Calculated properties

## BaHgPuTe3 (No. 11)
r²SCAN+rVV10 results
convex hull distance ΔE_hull: 51 meV/atom
atomization energy per atom: 3.64 eV/atom
DOS(EF): 0.20 per eV per atom
unrenormalised electronic heat capacity coefficient: 2.88 mJ/(mol K²)
mass density: 7.94 g/cm^3
SOC-corrected formation energy: -1.262 eV/atom

## Ti6BTe2 (No. 189)
r2SCAN results
convex hull distance ΔE_hull: 32 meV/atom
atomization energy per atom: 4.88 eV/atom
DOS(EF): 1.08 per eV per atom
unrenormalised electronic heat capacity coefficient: 22.95 mJ/(mol K²)
mass density: 6.14 g/cm^3
SOC-corrected formation energy: -0.555 eV/atom

## LaCuAuSi2 (No. 119)
r2SCAN results
convex hull distance ΔE_hull: 0.0 meV/atom
atomization energy per atom: 4.78 eV/atom
DOS(EF): 0.26 per eV per atom
unrenormalised electronic heat capacity coefficient: 3.05 mJ/(mol K²)
mass density: 8.26 g/cm^3
SOC-corrected formation energy: -0.676 eV/atom

## Sr3Pd4As4 (No. 47)
r2SCAN results
convex hull distance ΔE_hull: 0.0 meV/atom
atomization energy per atom: 4.01 eV/atom
DOS(EF): 0.31 per eV per atom
unrenormalised electronic heat capacity coefficient: 7.9 mJ/(mol K²)
mass density: 6.88 g/cm^3

## Ca3Cu2Sb3 (No. 63)
r2SCAN results
convex hull distance ΔE_hull: 91 meV/atom
atomization energy per atom: 3.49 eV/atom
DOS(EF): 0.27 per eV per atom
unrenormalised electronic heat capacity coefficient: 5.12 mJ/(mol K²)
mass density: 5.20 g/cm^3
SOC-corrected formation energy: -0.777 eV/atom

## BiInO2 (No. 194)
r2SCAN results
convex hull distance ΔE_hull: 67 meV/atom
atomization energy per atom: 3.95 eV/atom
DOS(EF): 0.13 per eV per atom
unrenormalised electronic heat capacity coefficient: 1.24 mJ/(mol K²)
mass density: 8.81 g/cm^3
SOC-corrected formation energy: -1.320 eV/atom

## CaNi3AgB (No. 191)
r2SCAN results
convex hull distance ΔE_hull: 0.0 meV/atom
atomization energy per atom: 4.50 eV/atom
DOS(EF): 0.30 per eV per atom
unrenormalised electronic heat capacity coefficient: 4.20 mJ/(mol K²)
mass density: 6.84 g/cm^3

## ScRuRhIn (No. 47)
r2SCAN results
convex hull distance ΔE_hull: 1 meV/atom
atomization energy per atom: 5.19 eV/atom
DOS(EF): 0.45 per eV per atom
unrenormalised electronic heat capacity coefficient: 4.28 mJ/(mol K²)
mass density: 9.27 g/cm^3

## LaYCo2Ge2C (No. 8)
r2SCAN results
convex hull distance ΔE_hull: 23 meV/atom
atomization energy per atom: 5.27 eV/atom
DOS(EF): 0.47 per eV per atom
unrenormalised electronic heat capacity coefficient: 7.84 mJ/(mol K²)
mass density: 6.92 g/cm^3

## FePd15Bi4 (P4/mmm)
r2SCAN results
convex hull distance ΔE_hull: 20 meV/atom
atomization energy per atom: 3.97 eV/atom
DOS(EF): 0.54 per eV per atom
unrenormalised electronic heat capacity coefficient: 25.6 mJ/(mol K²)
mass density: 12.39 g/cm^3
SOC-corrected formation energy: -0.161 eV/atom

## BaCa2Au2 (No. 139)
r2SCAN results
convex hull distance ΔE_hull: 77 meV/atom
atomization energy per atom: 3.25 eV/atom
DOS(EF): 0.57 per eV per atom
unrenormalised electronic heat capacity coefficient: 6.65 mJ/(mol K²)
mass density: 6.51 g/cm^3
SOC-corrected formation energy: -0.655 eV/atom

## La2In3 (No. 43)
r2SCAN results
convex hull distance ΔE_hull: 26 meV/atom
atomization energy per atom: 3.67 eV/atom
DOS(EF): 0.85 per eV per atom
unrenormalised electronic heat capacity coefficient: 10.05 mJ/(mol K²)
mass density: 6.92 g/cm^3

## Nb9Ni4Ge (No. 140)
r2SCAN results
convex hull distance ΔE_hull: 20 meV/atom
atomization energy per atom: 5.97 eV/atom
DOS(EF): 0.93 per eV per atom
unrenormalised electronic heat capacity coefficient: 30.7 mJ/(mol K²)
mass density: 8.73 g/cm^3

## Cu6TiNbS8 (No. 115)
r2SCAN results
convex hull distance ΔE_hull: 13 meV/atom
atomization energy per atom: 4.36 eV/atom
DOS(EF): 0.62 per eV per atom
unrenormalised electronic heat capacity coefficient: 23.5 mJ/(mol K²)
mass density: 3.94 g/cm^3

## LaRh4O8 (No. 12)
r2SCAN results
convex hull distance ΔE_hull: 80 meV/atom
atomization energy per atom: 5.13 eV/atom
DOS(EF): 0.16 per eV per atom
unrenormalised electronic heat capacity coefficient: 4.8 mJ/(mol K²)
mass density: 6.16 g/cm^3

## Sr4Pt3Ga (No. 25)
r2SCAN results
convex hull distance ΔE_hull: 45 meV/atom
atomization energy per atom: 4.20 eV/atom
DOS(EF): 0.36 per eV per atom
unrenormalised electronic heat capacity coefficient: 6.72 mJ/(mol K²)
mass density: 7.52 g/cm^3
SOC-corrected formation energy: -0.773 eV/atom

## MgZrCoPt (No. 216)
r2SCAN results
convex hull distance ΔE_hull: 26 meV/atom
atomization energy per atom: 5.11 eV/atom
DOS(EF): 0.35 per eV per atom
unrenormalised electronic heat capacity coefficient: 3.28 mJ/(mol K²)
mass density: 9.40 g/cm^3
SOC-corrected formation energy: -0.648 eV/atom

## Ti3NbNi12 (No. 123)
r2SCAN results
convex hull distance ΔE_hull: 58 meV/atom
atomization energy per atom: 5.13 eV/atom
DOS(EF): 0.69 per eV per atom
unrenormalised electronic heat capacity coefficient: 25.9 mJ/(mol K²)
mass density: 8.43 g/cm^3

## TiZn (No. 51)
r2SCAN results
convex hull distance ΔE_hull: 25 meV/atom
atomization energy per atom: 3.32 eV/atom
DOS(EF): 0.56 per eV per atom
unrenormalised electronic heat capacity coefficient: 2.66 mJ/(mol K²)
mass density: 6.07 g/cm^3

## NbFePt3 (No. 15)
r2SCAN results
convex hull distance ΔE_hull: 55 meV/atom
atomization energy per atom: 6.17 eV/atom
DOS(EF): 0.57 per eV per atom
unrenormalised electronic heat capacity coefficient: 6.65 mJ/(mol K²)
mass density: 16.08 g/cm^3
SOC-corrected formation energy: -0.526 eV/atom

## Ag8TeSe2 (No. 8)
r2SCAN results
convex hull distance ΔE_hull: 60 meV/atom
atomization energy per atom: 2.79 eV/atom
DOS(EF): 0.08 per eV per atom
unrenormalised electronic heat capacity coefficient: 2.1 mJ/(mol K²)
mass density: 8.27 g/cm^3
SOC-corrected formation energy: -0.037 eV/atom

## ScRh2Ge (No. 123)
r2SCAN results
convex hull distance ΔE_hull: 53 meV/atom
atomization energy per atom: 5.58 eV/atom
DOS(EF): 0.35 per eV per atom
unrenormalised electronic heat capacity coefficient: 3.28 mJ/(mol K²)
mass density: 8.97 g/cm^3

## Hf2Zr (Cmcm)
r2SCAN results
convex hull distance ΔE_hull: 19 meV/atom
atomization energy per atom: 6.13 eV/atom
DOS(EF): 0.64 per eV per atom
unrenormalised electronic heat capacity coefficient: 4.50 mJ/(mol K²)
mass density: 10.91 g/cm^3
SOC-corrected formation energy: 0.002 eV/atom

## La5Ag3 (No. 123)
r2SCAN results
convex hull distance ΔE_hull: 5 meV/atom
atomization energy per atom: 3.73 eV/atom
DOS(EF): 0.99 per eV per atom
unrenormalised electronic heat capacity coefficient: 18.72 mJ/(mol K²)
mass density: 6.90 g/cm^3

## Ca2Pt2ZnSn3 (Cm)
r2SCAN results
convex hull distance ΔE_hull: 12 meV/atom
atomization energy per atom: 4.12 eV/atom
DOS(EF): 0.30 per eV per atom
unrenormalised electronic heat capacity coefficient: 5.60 mJ/(mol K²)
mass density: 8.51 g/cm^3
SOC-corrected formation energy: -0.755 eV/atom

## Ta2Te3S (P-6m2)
r²SCAN+rVV10 results
convex hull distance ΔE_hull: 89 meV/atom
atomization energy per atom: 5.10 eV/atom
DOS(EF): 0.51 per eV per atom
unrenormalised electronic heat capacity coefficient: 7.26 mJ/(mol K²)
mass density: 8.50 g/cm^3
SOC-corrected formation energy: -0.551 eV/atom

## HfNiRhIr (No. 47)
r2SCAN results
convex hull distance ΔE_hull: 15 meV/atom
atomization energy per atom: 6.60 eV/atom
DOS(EF): 0.76 per eV per atom
unrenormalised electronic heat capacity coefficient: 7.20 mJ/(mol K²)
mass density: 15.32 g/cm^3
SOC-corrected formation energy: -0.706 eV/atom

## D022-TiGa3 (No. 139)
r2SCAN results
convex hull distance ΔE_hull: 0.0 meV/atom
atomization energy per atom: 3.70 eV/atom
DOS(EF): 0.33 per eV per atom
unrenormalised electronic heat capacity coefficient: 3.08 mJ/(mol K²)
mass density: 6.91 g/cm^3
observed: Sommerfeld coefficient = 3.6 mJ/(mol K²) (tetragonal)

## Ni3PtSe8 (No. 166)
r²SCAN+rVV10 results
convex hull distance ΔE_hull: 37 meV/atom
atomization energy per atom: 3.87 eV/atom
DOS(EF): 0.29 per eV per atom
unrenormalised electronic heat capacity coefficient: 8.2 mJ/(mol K²)
mass density: 6.90 g/cm^3
SOC-corrected formation energy: -0.332 eV/atom

## Ca4InO5 (No. 87)
r2SCAN results
convex hull distance ΔE_hull: 124 meV/atom
atomization energy per atom: 5.26 eV/atom
DOS(EF): 0.09 per eV per atom
unrenormalised electronic heat capacity coefficient: 2.1 mJ/(mol K²)
mass density: 4.20 g/cm^3

## Ag4SbTe (No. 123)
r2SCAN results
convex hull distance ΔE_hull: 83 meV/atom
atomization energy per atom: 2.68 eV/atom
DOS(EF): 0.20 per eV per atom
unrenormalised electronic heat capacity coefficient: 2.82 mJ/(mol K²)
mass density: 7.91 g/cm^3
SOC-corrected formation energy: 0.036 eV/atom

## Ti3MoRu (Cmcm)
r2SCAN results
convex hull distance ΔE_hull: 48 meV/atom
atomization energy per atom: 5.55 eV/atom
DOS(EF): 0.82 per eV per atom
unrenormalised electronic heat capacity coefficient: 9.70 mJ/(mol K²)
mass density: 7.26 g/cm^3